Formula & Space group & Functional & abs. cross section per particle volume (small sphere in water, 400–700 nm) [μm²/μm³] & abs. cross section per particle volume (small sphere in water, 700–1350 nm) [μm²/μm³] \\
\hline
Sc6Ga2ON & Fm-3m & r²SCAN & 15 & 3.1 \\
RhLaCN & P4/nmm & r²SCAN & 12 & 11 \\